| Formula | Space group | Theory | Result |
|---|---|---|---|
| K4SrPu3O12 | Im-3m | DFT-r2SCAN | unit-cell volume 638.0 Å³; number of formula units Z 2 |
| InAl$_{3}$As$_{4}$ | Pmm2 | DFT-r2SCAN | unit-cell volume (8 atoms) 192.9 Å³ |
| GeSb$_{2}$Te | R3m | r²SCAN+rVV10 | unit-cell volume (hexagonal axes) 357.4 Å³; number of formula units Z 3; volume per atom 29.78 Å³ |
| V3PtB4 | Pmmm | DFT-PBEsol | unit-cell volume (Z = 1) 74.62 Å³; volume per atom 9.328 Å³ |
| Sc$_{2}$AsTe | P6$_{3}$/mmc | TM | unit-cell volume (Z = 2) 178.9 Å³; volume per atom 22.36 Å³ |
| Tl$_{2}$SbAsO$_{6}$ | P$\bar{3}$1c | DFT-r2SCAN | unit-cell volume (20 atoms) 350.8 Å³ |
| CaLaAgTe$_{3}$ | P2$_{1}$/m | DFT-PBEsol | unit-cell volume (Z = 2) 362.1 Å³; volume per atom 30.17 Å³ |
| MDH | Pmn2$_{1}$ | DFT-PBE | unit-cell volume (10 atoms) 80.20 Å³; volume per atom 8.020 Å³ |
| Mg$_{7}$B | P$\bar{3}$m1 | DFT-r2SCAN | unit-cell volume (32 atoms) 639.7 Å³ |
| ThCr2Si2-type BaPd2As2 | I4/mmm | DFT-r2SCAN | unit-cell volume 212.7 Å³; number of formula units Z 2 |
| IrBeSi | F$\bar{4}$3m | DFT-r2SCAN | unit-cell volume (Z = 4) 166.3 Å³ |
| MgGa$_{2}$ | P6$_{3}$/mmc | DFT-r2SCAN | unit-cell volume (Z = 2) 110.2 Å³ |
| NiCuAl2 | P4/mmm | DFT-PBEsol | unit-cell volume (Z = 1) 48.95 Å³ |
| Fr$_{2}$LuAgI$_{3}$Br$_{3}$ | Fmm2 | r²SCAN+SOC | unit-cell volume (40 atoms) 1582 Å³ |
| Nd2FeO4 | I4/mmm | DFT-PBEsol | unit-cell volume (14 atoms) 179.9 Å³ |
| RbTaP2O8 | C2/m | DFT-PBEsol | unit-cell volume (24 atoms) 383.8 Å³; volume per atom 15.99 Å³ |
| CoNiW$_{2}$As$_{4}$ | P$\bar{3}$m1 | r²SCAN+rVV10 | unit-cell volume (Z = 1) 118.9 Å³; volume per atom 14.87 Å³ |
| Cu$_{2}$NiHfO$_{6}$ | R3 | r²SCAN+U | unit-cell volume (hexagonal axes) 309.0 Å³; number of formula units Z 3; volume per atom 10.30 Å³ |
| TcPt$_{3}$O$_{6}$ | Cmmm | vdW-DF3-opt1 | unit-cell volume 226.3 Å³; number of atoms in the cell 20; volume per atom 11.31 Å³ |
| NaScGeO$_{4}$ | I$\bar{4}$ | SevenNet-l3i5 (machine-learned potential) | unit-cell volume (Z = 2) 234.6 Å³; volume per atom 16.76 Å³ |
| calcite-type gallium orthoborate | R$\bar{3}$c | DFT-r2SCAN | unit-cell volume (hexagonal axes, 30 atoms) 257.1 Å³; volume per atom 8.569 Å³ |
| HgZnTe$_{2}$ | R3m | rev-vdW-DF2 | unit-cell volume (hexagonal axes) 797.8 Å³; number of formula units Z 6 |
| RhPtAl$_{2}$ | P4/mmm | DFT-PBEsol | unit-cell volume (Z = 1) 54.96 Å³; volume per atom 13.74 Å³ |
| zinc-blende gallium mononitride | F$\bar{4}$3m | DFT (LDA) | unit-cell volume 89.79 Å³; number of atoms in the cell 8 |
| CaTi2O5 | C2 | MACE-MPA-0 (machine-learned potential) | unit-cell volume 588.1 Å³; number of formula units Z 6; volume per atom 12.25 Å³ |
| Ba2MoO5 | I4mm | AM05 | unit-cell volume (Z = 2) 290.1 Å³ |
| In2TeS5 | P1 | r²SCAN+rVV10 | unit-cell volume 220.9 Å³; number of atoms in the cell 8 |
| potassium monoxide | R$\bar{3}$m | r²SCAN+D3(BJ) | unit-cell volume (hexagonal axes, Z = 6) 403.2 Å³; volume per atom 22.40 Å³ |
| ScGaAlInO$_{6}$ | R3 | DFT (LDA) | unit-cell volume (hexagonal axes, 30 atoms) 308.0 Å³ |
| Au$_{2}$InAlSSe$_{3}$ | P1 | PET-OMAD-S (machine-learned potential) | unit-cell volume 192.7 Å³; number of atoms in the cell 8 |
| Al$_{2}$AsSb | R3m | SevenNet-0 (machine-learned potential) | unit-cell volume (hexagonal axes) 319.1 Å³; number of formula units Z 3; volume per atom 26.60 Å³ |
| ScAl4P3Se3 | Pmm2 | DFT-r2SCAN | unit-cell volume 262.2 Å³; number of atoms in the cell 11 |